Computed values

At the r2SCAN meta-GGA level, Zr4NbN4 (No. 87) shows a net spin moment of 0.00 μ_B/atom.

According to r2SCAN meta-GGA, ScTiMn4 (No. 216) (remark: doubtful) has a min. optical phonon freq. at Γ (imag. as negative) of -58.12 cm⁻¹.

At the r2SCAN meta-GGA level, β-NaSn shows a bandgap (r2SCAN, SOC not included) of 0.69 eV.

At the r2SCAN shifted to the HSE06 gap level, SrYCuS3 (No. 11) shows a computed onset–gap separation (E_onset − E_gap) of 0.88 eV, a direct absorption onset at α = 10 μm⁻¹ of 3.57 eV, a direct-transition absorption coefficient α(589 nm) of 0.27 per μm and an ideal solar cell efficiency η (thickness L = 0.5 μm, direct absorption) of 8.8 %.

According to r2SCAN with spin–orbit coupling, electrons in Ti2TeSe6 (No. 12) (remark: The undoped crystal's own electrons and holes change the coefficient by 10 μV/K or more up to 10¹⁹ per cm³ at 300 K, up to 10²⁰ at 600 K and up to 10²¹ at 900 K, and the second set's often at heavier doping and lower temperature too. Those values, of which some even have their sign reversed, hang on the gap, and on giving electrons and holes the same relaxation time. r2SCAN usually makes a gap too narrow. HSE06 gives these bands a gap of 0.38 eV) has a Seebeck coefficient at room temperature and a carrier concentration of 1e+18 cm⁻³ of -4 uV/K, a Seebeck coefficient at room temperature and a carrier concentration of 1e+19 cm⁻³ of -108 uV/K, a Seebeck coefficient at room temperature and a carrier concentration of 1e+20 cm⁻³ of -153 uV/K and a Seebeck coefficient at room temperature and a carrier concentration of 1e+21 cm⁻³ of -92 uV/K.

According to r2SCAN+rVV10 with HSE06 band edges, lithium replacing silver in silver tetrachloroaurate (No. 15) has a PL FWHM (300 K, electron capture, initial charge +1) of 0.35 eV.

According to r2SCAN meta-GGA, Sc2ZrRh (No. 44) has a bulk modulus B0 of 90 GPa.

According to r2SCAN+rVV10, Y3PdNiCuSi3 (No. 174) (+2.4% biaxial strain in the (0001) plane) has a D(E) averaged from about 0.2 eV below to about 0.2 eV above EF of 0.292 states/eV per atom, a strain-induced change in total energy of 9.724 meV atom⁻¹ and a ⟨σ∥⟩ (tension positive) of 3.682 GPa.

According to r2SCAN+rVV10, rhombohedral NaHF2(01-12)/cubic MgS(100), lattice match 2 has a work per unit area to separate the interface into two free surfaces of 0.468 J/m^2, a shortest interatomic distance across the interface of 2.07 Å and a dipole-induced potential shift at the interface of -2.22 eV.

At the r2SCAN+U level, perovskite gadolinium orthochromite shows a bulk modulus B0 of 203 GPa.

At the r2SCAN+rVV10 level, C10H11NO3S (No. 2) shows a 2p-projected electron count per C site in the occupied bands of 2.9, a centroid of the occupied C 2p PDOS (E_VBM = 0) of -4.98 eV, a 1s-projected electron count per H site in the occupied bands of 0.7, a centroid of the occupied H 1s PDOS (E_VBM = 0) of -5.43 eV, a 2p-projected electron count per O site in the occupied bands of 4.7 and a centroid of the occupied O 2p PDOS (E_VBM = 0) of -3.82 eV.

According to r2SCAN meta-GGA, copper cadmium germanium selenide (No. 1) has a formation energy per atom of -0.40 eV/atom.

According to r2SCAN meta-GGA, BaRhZn2Ga (No. 123) has a bare plasma frequency ωpl of 2.89 eV, a r.m.s. Fermi speed of 3.83 ×10⁵ m/s, a figure of merit ρ0λ of 26.5 ×10⁻¹⁶ Ω m², a lowest plasma frequency ωp of 2.69 eV, a maximum Drude plasma frequency of 3.26 eV and a ρλ along the most favorable axis of 22.9 ×10⁻¹⁶ Ω m².

According to r2SCAN meta-GGA, ZrPdZn2 (Pmmn) has a CIE 1976 lightness of 77, a CIE 1976 a* coordinate of 0.00, a b* (CIELAB color) of 3 and a CIELAB chroma C* of 3.

At the SevenNet-l3i5 (machine-learned potential) level, a (010)-oriented Ti5TaN6 surface (No. 12) (4.5 Å film) shows a surface formation energy of 2.80 J/m^2.

At the r2SCAN meta-GGA level, Ba3Ga8 (No. 71) shows a worst-axis ρ0λ of 68.6 ×10⁻¹⁶ Ω m².